When orthorhombic LiCa2AgP2 [Pnma] is calculated with DFT (r2SCAN), the total magnetic moment per atom is 0.00 μB per atom.